Calculated properties

[r²SCAN+U] Li8Mn3GeO9 (space group P31m): energy gain of the lowest magnetic state found (collinear or noncollinear) over the trial's own order = 19.0 meV per magnetic atom, noncollinear stabilization energy with the crystal structure held fixed = 20.6 meV per magnetic atom, angle between the closest noncollinear magnetic moments = 120 °, noncollinear stabilization energy relative to the most stable collinear configuration = 16.7 meV per magnetic atom, E(lowest coplanar or collinear) − E(noncoplanar) = 0.0 meV per magnetic atom, energy of the FM state above the lowest magnetic order (collinear or noncollinear) = 184 meV per magnetic atom